First-principles data

crystal & symmetry & functional & remark & result \\
\hline
RbPbLu₄Te₄ & #164 & r²SCAN & - & cell volume V 316.0 Å³; number of formula units Z 1 \\
Hf₂PdSb₃ & #115 & HISS & - & unit-cell volume 131.1 Å³; number of atoms in the cell 6; volume per atom 21.86 Å³ \\
YSc₄N₅ & #166 & r²SCAN & - & conventional cell volume (hexagonal axes, Z = 3) 362.8 Å³ \\
LaZnAl & #12 & r²SCAN & - & cell volume V 277.0 Å³; number of atoms in the cell 12 \\
SrCaMg₅Ag & #6 & GGA-PBEsol & - & cell volume V (Z = 1) 210.2 Å³; volume per atom 26.28 Å³ \\
Sr₂CaO₃ & #164 & PET-OMAD-S (machine-learned potential) & - & volume of the conventional unit cell (6 atoms) 94.09 Å³; volume per atom 15.68 Å³ \\
Cs2NaLiMn2Te4 & C222 & HSE06 & not the ground state & unit-cell volume 698.9 Å³; number of formula units Z 2 \\
NiCu₂ & #164 & EAM (force field) & - & conventional cell volume 34.80 Å³; number of formula units Z 1 \\
TaPd₅ & #65 & HSE12s+SOC & - & unit cell volume (12 atoms) 181.0 Å³ \\
AgTaO₃ & #167 & RPBE & - & cell volume (hexagonal axes) 385.2 Å³; number of atoms in the cell 30; volume per atom 12.84 Å³ \\
PtNiGeSi & P21 & GGA-PBE & - & unit cell volume 115.4 Å³; number of atoms in the cell 8 \\
GaSnTaO₆ & #2 & r2SCAN+rVV10 & - & conventional cell volume (72 atoms) 787.7 Å³ \\
CsTl₂VS₄ & #121 & GGA-PBE & - & volume of the unit cell 501.4 Å³; number of atoms in the cell 16 \\
Co₁₄Al & #136 & r²SCAN & - & cell volume (Z = 2) 330.6 Å³ \\
La₅N₄F & #71 & r²SCAN & - & conventional cell volume (20 atoms) 368.4 Å³; volume per atom 18.42 Å³ \\
BaZn₃Si & #107 & GGA-PBEsol & doubtful: two programs disagree under PBEsol & volume of the conventional unit cell (10 atoms) 202.7 Å³ \\
Ge₃Sb₄ & #227 & PET-OMat-S (machine-learned potential) & - & unit cell volume (Z = 8) 1647 Å³ \\
PbThI₆ & #149 & rev-vdW-DF2 & - & cell volume 361.9 Å³; number of formula units Z 1; volume per atom 45.24 Å³ \\
GeSi₂C₃ & #12 & GGA-PBE & - & volume of the conventional unit cell 297.0 Å³; number of formula units Z 4 \\
CoNiSi2 & P4mm & PET-OMat-S (machine-learned potential) & - & volume of the unit cell 45.81 Å³; number of atoms in the cell 4; volume per atom 11.45 Å³ \\
La₂RuPN & #129 & r²SCAN & - & unit cell volume 199.2 Å³; number of formula units Z 2; volume per atom 19.92 Å³ \\
Hf₂VTiN₄ & #25 & GGA-PBEsol & - & unit cell volume (Z = 1) 82.10 Å³ \\
Y₃PdAl₃Ge₂ & #189 & GGA-PBEsol & - & cell volume V (Z = 1) 174.1 Å³; volume per atom 19.34 Å³ \\
Ga₄As₃SCl & #31 & vdW-DF3-opt2 & - & unit cell volume 431.6 Å³; number of atoms in the cell 18; volume per atom 23.98 Å³ \\